Computed values

Task: estimate the r²SCAN result for Nb3Mo5 (Imm2, orthorhombic) (remark: metallic, and in good metals electrons carry most of the heat).
Answer: ratio of bulk modulus to shear modulus 2.38, longitudinal wave speed c_L 6.19 km s⁻¹, transverse sound velocity 3.21 km s⁻¹, Debye sound velocity v_D 3.60 km s⁻¹, Debye temperature 421 K and κ_ph,min 1.1 W/m-K

Task: estimate the r2SCAN+rVV10 result for Tl2HgSiSe4 (I-42m, tetragonal).
Answer: enthalpy of formation -0.47 eV per atom